We ran DFT-HSE06 on a substitutional S impurity at the P site in PtSi₃P₂ (space group P1, triclinic) (1a position with (x, y, z) = (0.64, 0.98, 0.76)) and found that its transition level above valence band (+1/0) is 1.01 eV and its transition level below conduction band (+1/0) is 0.01 eV.

When MnCrSe₄ (space group C2/m, monoclinic) is calculated with r2SCAN+rVV10, the layer net moment is 5.37 μB per formula unit, the layer thickness between outermost nuclei is 2.96 Å, the layer spacing in the crystal is 5.66 Å and the shortest contact between layers is 3.49 Å.

When HfNb2Si2 (space group P4/mbm) is calculated with DFT-r2SCAN, the elastic constant (C11) is 382 GPa, the elastic constant (C12) is 93.6 GPa, the elastic constant (C13) is 105 GPa, the elastic constant (C33) is 321 GPa, the elastic constant (C44) is 133 GPa and the elastic constant (C66) is 122 GPa.

When Ca₃Co₂Cu₂P₄ (space group P3̄m1, trigonal) is calculated with DFT-r2SCAN, the calculated band gap is 0.00 eV.

When PtAuBi (space group F4̄3m, cubic) is calculated with DFT-r2SCAN, the reflectance (450 nm) is 59 %, the reflectance (550 nm) is 53 %, the reflectance (633 nm) is 51 % and the reflectance (650 nm) is 51 %.

We ran r2SCAN+rVV10 on Rb3Ba2PaTe6 (space group C2/m) and found that its field gradient Vzz (Ba) is 3.48 ×10²¹ V/m², its field gradient's asymmetry (Ba) is 0.16, its quadrupole coupling size (Ba) is 19.8 MHz, its highest NQR line (Ba) is 9.96 MHz, its field gradient Vzz (Pa) is -1.65 ×10²¹ V/m² and its field gradient's asymmetry (Pa) is 0.14.

When PbSnO4 (space group Cmmm) is calculated with derived from the RPA on formation and cohesion (on r2SCAN's orbitals), the formation energy per O atom by the RPA is -2.15 eV.

When PdGaAl (space group I4mm, tetragonal) is calculated with DFT-r2SCAN, the lattice constant a is 3.347 Å, the lattice constant c is 8.024 Å, the density is 7.507 g/cm³, the mean distance to the nearest neighbour is 2.634 Å and the shortest distance between two atoms is 2.613 Å.

When CuIn2S4 (space group I-4) (at 300 K) is calculated with DFT-r2SCAN, the cubic forces at classical thermal displacements percent of harmonic is 23, the four phonon percent of heat carrying phonons scattering is 13 and the tunnelling percent of conductivity is 2.

When the TaNiP₈(101̄1) surface (space group P3̄1c, trigonal) (top layer a half-occupied layer of P, then P) is calculated with DFT-r2SCAN, the work function is 4.66 eV.

When W₄ReSi₁₀ (space group I4/mmm, tetragonal) is calculated with DFT-r2SCAN, the shear modulus is 191 GPa and the Young's modulus is 450 GPa.

When CdGaAsS (space group R3m, rhombohedral) is calculated with r2SCAN+rVV10, the density-of-states mass of the electrons is 0.08 mₑ, the density-of-states mass of the holes is 1.01 mₑ, the electrons' least distance to the next band, among the states near their edge is 1.05 eV, the electron mass in the lightest direction is 0.08 mₑ, the electron mass in the heaviest direction is 0.12 mₑ and the distance from the electrons' edge to the other spin's is 0.00 eV.